Cu<sub>3</sub>SrBa<sub>2</sub>F<sub>14</sub> [C2/c, no. 15] was studied in r2SCAN, where its electric field gradient V<sub>zz</sub> at Ba equals -4.94 ×10²¹ V/m², its asymmetry parameter of the electric field gradient at Ba equals 0.55, its Ba quadrupolar coupling magnitude equals 28.2 MHz, its highest Ba NQR frequency equals 14.8 MHz, its electric field gradient V<sub>zz</sub> at Sr equals -3.58 ×10²¹ V/m² and its asymmetry parameter of the electric field gradient at Sr equals 0.63.
Within r2SCAN+rVV10 with HSE06 band edges, the tetragonal SnO(001)/rock-salt MgO(100) interface is found to have a ΔE<sub>v</sub> (SnO relative to MgO) of 1.91 eV and a ΔE<sub>c</sub> (SnO relative to MgO) of -4.54 eV.
Within r2SCAN, Ga<sub>2</sub>Mo<sub>3</sub>TaC<sub>2</sub> [P3m1, no. 156] is found to have a mean Ta Bader volume of 13.6 Å3, a mean Mo Bader volume of 13.8 Å3, a mean Ga Bader volume of 16.9 Å3 and a mean C Bader volume of 9.6 Å3.
BaAg2TiO4 [I222] was studied in HSE06, where its computed band gap E<sub>g</sub> equals 2.03 eV.
Mg<sub>4</sub>Si<sub>2</sub>O<sub>9</sub>H<sub>2</sub> [Imm2, no. 44] was studied in HSE06, where its computed direct gap E<sub>g</sub>^dir equals 6.15 eV.
Within r2SCAN, LaGeBO<sub>5</sub> (LBGO) [P3<sub>1</sub>, no. 144] is found to have a La 5d orbital occupancy per atom of 1.0, a DOS-weighted average of E − E<sub>VBM</sub> over occupied La 5d states of -2.69 eV, a La 4f orbital occupancy per atom of 0.2, a DOS-weighted average of E − E<sub>VBM</sub> over occupied La 4f states of -1.79 eV, a Ge 4s orbital occupancy per atom of 0.6 and a DOS-weighted average of E − E<sub>VBM</sub> over occupied Ge 4s states of -7.12 eV.
Within HSE12, the (001) surface of W<sub>4</sub>Ta<sub>3</sub> [I4/mmm, no. 139] (11.3 Å slab) is found to have a computed band gap E<sub>g</sub> of 0.00 eV.
Within r2SCAN, Ga<sub>4</sub>SrO<sub>7</sub> [Pmn2<sub>1</sub>, no. 31] is found to have a one-dimensional r.m.s. amplitude of vibration of strontium atoms at 0 K of 0.051 Å, a one-dimensional r.m.s. amplitude of vibration of gallium atoms at 0 K of 0.040 Å and a one-dimensional r.m.s. amplitude of vibration of oxygen atoms at 0 K of 0.061 Å.
VTaCu<sub>2</sub>Ag<sub>2</sub>Cs<sub>2</sub>Te<sub>8</sub> [P2, no. 3] was studied in r2SCAN+rVV10, where its incompressibility equals 17 GPa.
Within r2SCAN, ordered MgSn<sub>0.5</sub>Ge<sub>0.5</sub>P<sub>2</sub> [I-4, no. 82] is found to have a one-dimensional r.m.s. amplitude of vibration of magnesium atoms at 0 K of 0.060 Å, a one-dimensional r.m.s. amplitude of vibration of tin atoms at 0 K of 0.038 Å, a one-dimensional r.m.s. amplitude of vibration of germanium atoms at 0 K of 0.041 Å and a one-dimensional r.m.s. amplitude of vibration of phosphorus atoms at 0 K of 0.051 Å.
A bismuth dopant on a hafnium site in m-hafnium dioxide was studied in the study of a defect (r2SCAN, against HSE06's band edges), where its defect formation enthalpy at mid-gap E<sub>F</sub> under the growth conditions most favourable to the defect equals 0.67 eV.
GaPt<sub>5</sub>Si [P4/mmm, no. 123] was studied in r2SCAN, where its E<sub>form</sub> equals -0.58 eV atom⁻¹.
Within r2SCAN, CoNiCa<sub>2</sub>N<sub>2</sub> [P4<sub>2</sub>/mnm, no. 136] is found to have a CIE L* of 71, a color coordinate a* of 0.00, a colour coordinate b* of 9 and a C* of 9.
ordered Ge<sub>0.8</sub>Si<sub>0.2</sub> [C2/m, no. 12] was studied in r2SCAN, where its E<sub>form</sub> equals 0.01 eV atom⁻¹.
Within r2SCAN, AlNi<sub>3</sub>Ti<sub>2</sub> [Cmmm, no. 65] is found to have a ρ × λ (worst axis) of 24.2 ×10⁻¹⁶ Ω m².
CrO (chromous oxide) [Cccm, no. 66] was studied in r2SCAN+U, where its phonon cut-off frequency ν<sub>max</sub> equals 700 cm⁻¹, its highest zone-center longitudinal optical phonon frequency equals 698 cm⁻¹, its average phonon frequency equals 354 cm⁻¹, its Debye temperature from the mean phonon frequency equals 679 K, its maximum phonon gap width Δω<sub>max</sub> equals 20 cm⁻¹ and its vibrational zero-point energy equals 65.8 meV per atom.